Computed values

TaTiWMo (F-43m) was studied in TM, where its volume of the conventional unit cell (16 atoms) equals 259.6 Å³.